Simulation summary

crystal, space group, method, remark, total magnetic moment [μB/formula unit]
TlSe-type InGaSe2, "I4/mcm, No. 140", r²SCAN+rVV10, -, 0.00
scheelite-type BaWO4, I41/a, DFT-r2SCAN, -, 0.00
Li2Pt4GeSi, "P4/mmm, No. 123", r²SCAN+rVV10, -, 0.00
Mg8V5O16, "P1, No. 1", DFT-r2SCAN, -, 1.00
AlZr2Se6, R-3m, r²SCAN+rVV10, the magnetic order is undecided, 0.89
MnGe4Te2, "P-3m1, No. 164", r²SCAN+rVV10, -, 0.00
Ba4CoO5, "P4/nmm, No. 129", PBE+U, -, 0.00
HfOsSi, "F-43m, No. 216", DFT-r2SCAN, -, 0.00
HfTiV2O8, "P1, No. 1", DFT-HSE06, another spin order may be lower, 2.00
Dy2Sc3S6, "C2/m, No. 12", DFT-r2SCAN, 4f moments left out, 0.00
Ac3Fe2Ge6, "P-4m2, No. 115", DFT-r2SCAN, the magnetic order is undecided, 0.66
CdSeO4, "Pmn21, No. 31", DFT-r2SCAN, -, 0.00
EuRhTeO6, "P-31c, No. 163", DFT-r2SCAN, -, 6.00
Sr3WN4, "P-421c, No. 114", DFT-r2SCAN, -, 0.00
HfTi2Ge, "Cmcm, No. 63", r²SCAN+rVV10, -, 0.00
Cs2In3Br9, "P-3m1, No. 164", r²SCAN+rVV10, -, 0.00
TaFe4Pd, F-43m, WC, -, 7.06
Sr3MnO5, C2/c, r²SCAN+U, the magnetic order is undecided, 1.00
Be7C2N2, Fd-3m, DFT-HSE06, -, 0.00
1T-CrTe2, P-3m1, r²SCAN+rVV10, the magnetic order is undecided, 2.56
Ag2PbO2, "C2/c, No. 15", r²SCAN+rVV10, -, 0.00
CaYNb2O7, "Imma, No. 74", DFT-r2SCAN, -, 0.00
SrCdZnSb2, "P3m1, No. 156", DFT-r2SCAN, -, 0.00
Fe2Mo3O12, "Pm, No. 6", r²SCAN+U, -, 0.00
MnTaO4, P-1, DFT-r2SCAN, -, 0.00
ZrTaV2Se6, "P63, No. 173", r²SCAN+rVV10, -, 0.07
Mo2N, I41/amd, DFT-PBEsol, -, 0.00
Co15RuAl15B, "Cm, No. 8", DFT-r2SCAN, -, 0.3
Cs2HgPb, Cmcm, DFT-r2SCAN, -, 0.00
hexagonal FeTe, P63/mmc, rVV10, other calculations of this phase find no net moment, 1.49
CaGa2O(BO3)2, R32, DFT-HSE06, -, 0.00
Na2MgSnS4, "P2/m, No. 10", r²SCAN+rVV10, -, 0.00